Within r2SCAN+U+rVV10, Fr2VI5 (No. 42) is found to have an E_form of -1.13 eV atom⁻¹.